Calculated properties

[r2SCAN+U] GaV2O4 (I41/amd): maximum magnetic moment on an individual atom = 1.83 μ_B, magnetization = 0.00 T, absolute value of the spin polarization at EF = 0.00 %
[r2SCAN+U] Cu₂MnTiO₆ (P1, No. 1): maximum magnetic moment on an individual atom = 2.60 μ_B, magnetization = 0.59 T
[r2SCAN meta-GGA] V3Mn4C5 (P-3m1): maximum magnetic moment on an individual atom = 2.41 μ_B, magnetization = 0.00 T, absolute value of the spin polarization at EF = 0.00 %, energy by which FM order is favored over the best competing order = -19 meV per magnetic atom
[r2SCAN meta-GGA] Co4Be3Ga2 (P4/mmm) (remark: the magnetic order is undecided): maximum magnetic moment on an individual atom = 0.82 μ_B, magnetization = 0.00 T, absolute value of the spin polarization at EF = 0.00 %
[r2SCAN meta-GGA] CaPb₂RuO₆ (P2₁/c, No. 14): maximum magnetic moment on an individual atom = 1.21 μ_B, magnetization = 0.17 T, absolute value of the spin polarization at EF = 100 %, energy by which FM order is favored over the best competing order = 6 meV per magnetic atom
[r2SCAN+U] Cu₆B₁₂O₂₅ (P1, No. 1) (remark: the magnetic order is undecided): maximum magnetic moment on an individual atom = 0.73 μ_B, magnetization = 0.12 T, energy by which FM order is favored over the best competing order = -3 meV per magnetic atom
[r2SCAN meta-GGA] zircon-type TmCrO₄ (remark: 4f moments left out): maximum magnetic moment on an individual atom = 0.81 μ_B, magnetization = 0.15 T, energy by which FM order is favored over the best competing order = 17 meV per magnetic atom
[r2SCAN meta-GGA] VRuP₂ (P2₁/m, No. 11): maximum magnetic moment on an individual atom = 1.03 μ_B, magnetization = 0.00 T, absolute value of the spin polarization at EF = 0.00 %, energy by which FM order is favored over the best competing order = -48 meV per magnetic atom
[r2SCAN+U] Cu₂MnGeO₄ (C222, No. 21): maximum magnetic moment on an individual atom = 4.08 μ_B, magnetization = 0.00 T, energy by which FM order is favored over the best competing order = -4 meV per magnetic atom
[r2SCAN meta-GGA] CsPt (P6₃/mmc, No. 194): maximum magnetic moment on an individual atom = 0.17 μ_B, magnetization = 0.03 T, absolute value of the spin polarization at EF = 26 %
[r2SCAN meta-GGA] Ho₂Fe₁₇C₃ (R3̄m, No. 166) (remark: 4f moments left out): maximum magnetic moment on an individual atom = 3.00 μ_B, magnetization = 1.79 T, absolute value of the spin polarization at EF = 38 %, energy by which FM order is favored over the best competing order = 142 meV per magnetic atom
[r2SCAN meta-GGA] cementite-type Co₃C: maximum magnetic moment on an individual atom = 1.38 μ_B, magnetization = 1.27 T, absolute value of the spin polarization at EF = 60 %, energy by which FM order is favored over the best competing order = 43 meV per magnetic atom
[r2SCAN+U+rVV10] Li₄Co₃Sn₃Sb₂O₁₆ (Cm, No. 8): maximum magnetic moment on an individual atom = 2.57 μ_B, magnetization = 0.00 T, energy by which FM order is favored over the best competing order = -4 meV per magnetic atom
[r2SCAN+U+rVV10] Fe₂O₂(OH) (P1, No. 1): maximum magnetic moment on an individual atom = 3.99 μ_B, magnetization = 0.00 T, energy by which FM order is favored over the best competing order = -101 meV per magnetic atom
[r2SCAN+U] MgNiFe₂Mo₂O₈ (C2/m, No. 12): maximum magnetic moment on an individual atom = 3.74 μ_B, magnetization = 0.15 T, energy by which FM order is favored over the best competing order = -213 meV per magnetic atom
[r2SCAN meta-GGA] CaZn2CoTe4 (Pmn21): maximum magnetic moment on an individual atom = 2.29 μ_B, magnetization = 0.00 T, energy by which FM order is favored over the best competing order = -169 meV per magnetic atom
[r2SCAN meta-GGA] SrLaV₂O₆ (Fm3̄m, No. 225): maximum magnetic moment on an individual atom = 1.06 μ_B, magnetization = 0.00 T, absolute value of the spin polarization at EF = 0.00 %, energy by which FM order is favored over the best competing order = -54 meV per magnetic atom
[r2SCAN meta-GGA] Y₃B (P6₃22, No. 182): maximum magnetic moment on an individual atom = 0.14 μ_B, magnetization = 0.16 T, absolute value of the spin polarization at EF = 36 %
[r2SCAN meta-GGA] Mn₂GaB₂ (Cmmm, No. 65): maximum magnetic moment on an individual atom = 2.84 μ_B, magnetization = 0.00 T, absolute value of the spin polarization at EF = 0.00 %, energy by which FM order is favored over the best competing order = -122 meV per magnetic atom
[r2SCAN+rVV10] CoIr2S5 (C2/m): maximum magnetic moment on an individual atom = 1.48 μ_B, magnetization = 0.00 T, absolute value of the spin polarization at EF = 0.00 %, energy by which FM order is favored over the best competing order = -97 meV per magnetic atom
[r2SCAN meta-GGA] BaNbW₂N₆ (P6₃/mcm, No. 193) (remark: the magnetic order is undecided): maximum magnetic moment on an individual atom = 0.24 μ_B, magnetization = 0.21 T, absolute value of the spin polarization at EF = 16 %, energy by which FM order is favored over the best competing order = 1 meV per magnetic atom
[r2SCAN meta-GGA] Ga₄Ru₃O₁₂ (P2₁/c, No. 14): maximum magnetic moment on an individual atom = 0.91 μ_B, magnetization = 0.00 T, absolute value of the spin polarization at EF = 0.00 %
[r2SCAN meta-GGA] CaLaCoNbO₆ (P2₁, No. 4): maximum magnetic moment on an individual atom = 2.56 μ_B, magnetization = 0.00 T, energy by which FM order is favored over the best competing order = -8 meV per magnetic atom
[r2SCAN meta-GGA] ZnCrN₂ (Pna2₁, No. 33): maximum magnetic moment on an individual atom = 1.70 μ_B, magnetization = 0.52 T, absolute value of the spin polarization at EF = 100 %, energy by which FM order is favored over the best competing order = 52 meV per magnetic atom